Formula; Space group; Method; Result
B4 Ir3 Zr1; P6₃/m, no. 176; r²SCAN; "energy above hull 4 meV/atom; cohesive energy 7.05 eV/atom; states at Fermi level 0.32 per eV per atom; unenhanced Sommerfeld coefficient 6.08 mJ/(mol K²); density 13.44 g/cm³; formation energy with spin-orbit coupling -0.555 eV/atom"
Fe1 Sc1 V1; Imma, no. 74; r²SCAN; "energy above hull 39 meV/atom; cohesive energy 4.51 eV/atom; states at Fermi level 0.51 per eV per atom; unenhanced Sommerfeld coefficient 3.57 mJ/(mol K²); density 5.29 g/cm³"
Ti6OS2; C2/m; r²SCAN; "energy above hull 63 meV/atom; cohesive energy 5.50 eV/atom; states at Fermi level 0.44 per eV per atom; unenhanced Sommerfeld coefficient 9.36 mJ/(mol K²); density 5.00 g/cm³"
Al3 Pd2 Sr1; P6/mmm, no. 191; r²SCAN; "energy above hull 3 meV/atom; cohesive energy 4.21 eV/atom; states at Fermi level 0.42 per eV per atom; unenhanced Sommerfeld coefficient 5.94 mJ/(mol K²); density 5.62 g/cm³"